{"compound": "C15H16N2O3", "space_group": "P-1", "method": "r²SCAN+rVV10", "electron density of states mass [m_e]": 6.6, "effective density of conduction states at 300 K [per cm³]": 4.3e+20, "distance to the next conduction band [eV]": 0.15, "hole mass [m_e]": 5.7, "hole density of states mass [m_e]": 6.1, "effective density of valence states at 300 K [per cm³]": 3.8e+20}
{"compound": "Rh6CuAl5", "space_group": "Cmmm", "method": "r2SCAN", "remark": "metallic, and in good metals electrons carry most of the heat", "bulk over shear modulus": 1.92, "longitudinal sound speed [km/s]": 6.49, "transverse sound speed [km/s]": 3.60, "mean sound speed [km/s]": 4.01, "Debye temperature [K]": 507, "minimum lattice thermal conductivity [W/(m K)]": 1.4}
{"compound": "Li2AuBi intermetallic", "space_group": "F-43m", "method": "r2SCAN", "mean Bader charge (Li) [e]": 0.88, "mean Bader charge (Au) [e]": -1.16, "mean Bader charge (Bi) [e]": -0.59}
{"compound": "BaCu2SnSe4", "space_group": "Ama2", "system": "holes", "method": "r²SCAN+SOC", "remark": "The undoped crystal's own electrons and holes change the coefficient by 10 μV/K or more up to 10¹⁹ per cm³ at 900 K, and the second set's often at heavier doping and lower temperature too. Those values, of which some even have their sign reversed, hang on the gap, and on giving electrons and holes the same relaxation time. r2SCAN usually makes a gap too narrow", "highest power factor over relaxation time (300 K) [×10¹⁰ W/(m K² s)]": 13, "highest power factor over relaxation time (600 K) [×10¹⁰ W/(m K² s)]": 28, "highest power factor over relaxation time (900 K) [×10¹⁰ W/(m K² s)]": 34}